Calculations on BeSiO3 [Cmce] with DFT-r2SCAN yield a unit-cell volume of 419.2 Å³, a number of formula units Z of 8 and a volume per atom of 10.48 Å³.